First-principles data

Lu5Gd3O12 (P1, #1)
functional: DFT (r2SCAN)
enthalpy of formation: -3.80 eV/atom

YNiSb1−xBix (x = 0.514) (F-43m, #216), random alloy
functional: DFT (r2SCAN)
enthalpy of formation: -0.87 eV/atom